DFT results

| Compound | Space group | System | Method | Result | lab value |
|---|---|---|---|---|---|
| CaNi5 | P6/mmm, No. 191 | - | DFT-PBEsol | density 7.013 g/cm³; mean distance to the nearest neighbour 2.460 Å; lattice constant a 4.849 Å; lattice constant c 3.879 Å; mean distance from the Ca site to its 18 nearest neighbours 3.003 Å | density = 6.5 g/cm³, a = 4.96, c = 3.95 Å (Zn5Ca type) |
| MgZn7Se8 | F-43m | Zn on Se's site, site 16e at 0.63 0.63 0.63 | r²SCAN with HSE06 band edges | zero phonon line (hole capture at charge +1) 1.33 eV; relaxation energy (hole capture at charge +1) 0.50 eV; mean phonon energy (hole capture at charge +1) 18 meV; classical barrier to nonradiative capture (hole capture at charge +1) 0.34 eV; emission peak if radiative (hole capture at charge +1) 0.83 eV; emission width at 300 K (hole capture at charge +1) 0.39 eV | - |